Calculated properties

formula, symmetry, theory, largest persistent d-electron local moment in the paramagnet [μ_B], instantaneous d-shell moment (maximum over sites) [μ_B]
Co3Ga, Fm-3m, PBEsol+DMFT, 1.699, 1.915